Ca2NCl (R-3m) (at 600 K) was studied in DFT-r2SCAN, where its median velocity of phonons carrying heat along the worst-conducting direction equals 2.3 km/s and its median phonon scattering time for heat-carrying modes in the direction of poorest heat conduction equals 2.9 ps.
AgIn3As2S2 (P-4m2) (gap: HSE06, wavelength: 589, thickness: 500) was studied in r²SCAN+rVV10 with independent particles and HSE06's gap, where absorption reaches 1 per μm, where its E(α = 1 μm⁻¹) equals 0.71 eV.
Sr2Au4ZnSi3 (P-4m2) was studied in DFT-r2SCAN, where its elastic modulus c11 equals 149 GPa, its elastic modulus c12 equals 44.6 GPa, its elastic modulus c13 equals 77.6 GPa, its elastic modulus c33 equals 133 GPa, its elastic modulus c44 equals 42.5 GPa and its elastic modulus c66 equals 24.7 GPa.
Within r²SCAN+rVV10, CsDyZnTe3 (Cmcm) (remark: 4f levels left out) is found to have an E_hull of 0.0 meV/atom, a ρ of 5.81 g/cm3 and a ΔEf with SOC of -1.296 eV atom⁻¹. In the lab, it shows a density of 5.803 g/cm³ (orthorhombic, 153 K, calculated from X-ray cell).
Zn4As2P (Fd-3m) was studied in DFT-r2SCAN, where its magnitude of the As quadrupole coupling constant equals 59.6 MHz, its maximum arsenic nuclear quadrupole resonance (NQR) frequency equals 29.8 MHz and its phosphorus electric field gradient (Vzz) equals 0.00 ×10²¹ V/m².
Within r²SCAN+U shifted to the HSE06 gap, Gd3MoO7 (P2_12_12_1) is found to have a calculated offset of the absorption onset above the band gap of 0.24 eV, an absorption threshold for vertical transitions at α = 10 μm⁻¹ of 3.48 eV, an α_direct at λ = 589 nm of 0.00 per μm and an ideal solar cell efficiency η (thickness L = 0.5 μm, direct absorption) of 9.7 %.
Sr3In2N4 (Pnna) was studied in DFT-HSE06, where its calculated E_gap equals 1.75 eV.
Be3Zn3Se5Te (P3m1) was studied in r²SCAN+rVV10, where its calculated E_gap equals 1.45 eV.
Gd on Ce's site in CeHf3O8 (P1) was studied in r²SCAN with HSE06 band edges, where its zero-phonon line for electron capture in charge state 0 equals 2.80 eV, its relaxation energy for electron capture in charge state 0 equals 0.95 eV, its average phonon energy for electron capture in charge state 0 equals 45 meV, its lower bound on the electron–phonon coupling strength (Huang–Rhys S) for electron capture at defect charge 0 equals 21.1, its classical barrier height Eb for radiationless electron capture at defect charge 0 equals 0.90 eV and its emission maximum assuming radiative electron capture by a center of charge 0 equals 1.85 eV.
Within DFT-r2SCAN, AgCrGeS3 (Cmcm) is found to have a mean Bader charge on silver atoms of 0.34 e, a mean Bader charge on chromium atoms of 1.41 e, a mean Bader charge on germanium atoms of 0.88 e and a mean Bader charge on sulfur atoms of -0.88 e.
Zn2B2O5 (P-1) was studied in r²SCAN + SOC, where its SOC-corrected r2SCAN band gap equals 4.40 eV.
Within DFT-r2SCAN, PtSeO4 (I-4) is found to have an average volume per atom of 13.5 Å3/atom.
Rb5Pu3O12 (P-62m) was studied in r²SCAN+U, where its 2p orbital population per O atom (occupied states) equals 4.6 and its centroid of the occupied O 2p PDOS (EF = 0) equals -3.22 eV.
Within DFT-r2SCAN, C13H8BrI2NO (P-1) is found to have a r2SCAN band gap without spin-orbit coupling of 2.09 eV.
Within DFT-r2SCAN, Mg2ScHf3N6 (C2/m) is found to have a volume-specific absorption cross-section σ_abs/V of a small sphere in H₂O (400–700 nm) of 1.4 μm²/μm³ and a volume-specific absorption cross-section σ_abs/V of a small sphere in H₂O (700–1350 nm) of 27 μm²/μm³.
K3SnF9 (C2/c) was studied in DFT-r2SCAN, where its E_form equals -2.56 eV atom⁻¹.
Neutral Cu on the Co site (Cu_Co) in CoNi3Cu4 (P-4m2) (32-atom cell) was studied in DFT-PBEsol, where its DOS within ~0.4 eV of EF equals 1.025 states/eV per atom, its spin polarization near the Fermi level equals -45.17 %, its M_tot per cell equals 8.584 μ_B and its maximum local spin moment equals 1.620 μ_B.
Within DFT-r2SCAN, Ti3Ge (Pm-3m) is found to have an Im ε_inter at ħω = 0.5 eV of 81, an Im ε_inter at ħω = 0.75 eV of 69, an Im ε_inter at ħω = 1 eV of 52, an Im ε_inter at ħω = 1.25 eV of 41, an Im ε_inter at ħω = 1.5 eV of 19 and an Im ε_inter at ħω = 2 eV of 17.
Tb(HCO2)3 (R3m) was studied in DFT-r2SCAN, where its E_form equals -1.55 eV atom⁻¹.
Y2Pd12Ge7 (P-3) was studied in PBEsol+DMFT at 600 K with a fixed double counting, where its magnetic-ion contribution to the states at the poorer edge of the DMFT gap (0 if there is no gap or a wide band sets it) equals 0.00 %.
Within DFT-r2SCAN, Pd5Cu2Au5 (C2/m) is found to have a first-neighbor distance r(Pd–Cu) of 2.75 Å, a first-neighbor distance r(Pd–Au) of 2.76 Å and a shortest Au–Au distance of 2.78 Å.
Within DFT-r2SCAN, Y4Co (Fdd2) is found to have an E_form of 0.02 eV atom⁻¹.
K3DyAs2S8 (C2/c) was studied in r²SCAN+rVV10, where its valence-band hole effective mass at an angle of 10° to the reciprocal axis a* equals 0.93 mₑ, its mh* along b equals 1.0 mₑ and its mh at 10° to [001] equals 5.0 mₑ.
YFePt6 (P4/mmm) was studied in DFT-r2SCAN (remark: metallic, and in good metals electrons carry most of the heat), where its bulk-to-shear modulus ratio equals 2.66, its longitudinal speed of sound equals 4.30 km/s, its speed of sound (transverse waves) equals 2.15 km/s, its mean sound speed equals 2.42 km/s, its Debye temp. equals 286 K and its κ_min equals 0.76 W m-1 K-1.